Cu (111) on a sinoite-structured Si2N2O (010) substrate / r²SCAN+rVV10 (remark: this method failed its lab check) / W_sep 1.75 J/m² / adhesion energy Wad (capped at twice the metal's surface energy) 1.75 J/m² / Young's contact angle 93 degrees
orthorhombic perovskite BaTiO3 (010)/TlCl (100) / r²SCAN+rVV10 / W_sep 0.24 J/m² / minimum interfacial distance 2.80 Å / interfacial dipole shift 0.03 eV
Hf3Ge (100)/t-HfO2 (100) / r²SCAN+rVV10 (remark: this method failed a lab check: work of separation) / W_sep 2.41 J/m²
LaRh (010)/trigonal La2O3 (0001) / r²SCAN+rVV10 (remark: this method failed a lab check: work of separation) / W_sep 0.88 J/m²
Li (100)/YbSi2 (11-21) / r²SCAN+rVV10 / W_sep 1.76 J/m² / minimum interfacial distance 2.54 Å
CaSb2O6 (10-12)/InGaN2 (010) [wurtzite (10-10)] / r²SCAN+rVV10 / W_sep 1.75 J/m² / minimum interfacial distance 1.97 Å / interfacial dipole shift 0.574 eV
NiSi2 (111)/InGaAs2 (100) [zincblende (110)] / r²SCAN+rVV10 (remark: this method failed a lab check: work of separation) / W_sep 1.10 J/m²
NdTe (100)/CuAl (001) / r²SCAN+rVV10 / W_sep 1.70 J/m² / minimum interfacial distance 2.61 Å / V_CPD -1.46 eV
cubic CdSe (110)/B2O3 (01-11) / r²SCAN+rVV10 / W_sep 0.200 J/m² / minimum interfacial distance 2.71 Å / interfacial dipole shift 0.166 eV
P6322 Ni3N(10-11) on Fm-3m PbS(110) / r²SCAN+rVV10 (remark: this method failed a lab check: work of separation) / W_sep 2.19 J/m²
Bi (0001) on a Ru-terminated caesium chloride-structured RuSi (111) substrate / r²SCAN+rVV10 / W_sep 1.93 J/m² / Young's contact angle 0 degrees / interfacial spacing d 1.42 Å
CdP2 (110)/polar orthorhombic ZrO2 (210) / r²SCAN+rVV10 / W_sep 1.02 J/m² / minimum interfacial distance 2.17 Å / interfacial dipole shift 0.729 eV
TiB2 (10-11)/Au (111) / r²SCAN+rVV10 / W_sep 2.64 J/m² / minimum interfacial distance 2.16 Å / V_CPD -0.605 eV
Fm-3m Pb(110) on R-3m KLaS2(10-14) / r²SCAN+rVV10 (remark: this method failed a lab check: work of separation) / W_sep 0.42 J/m²
Cmc21 Si2N2O(110) on R-3m Ba2PCl(0001), fit 2 / r²SCAN+rVV10 / W_sep 0.712 J/m² / minimum interfacial distance 2.14 Å / interfacial dipole shift 0.756 eV
FeNi3 (100)/W5Si3 (100) / r²SCAN+rVV10 / W_sep 3.68 J/m² / minimum interfacial distance 2.39 Å / V_CPD 0.468 eV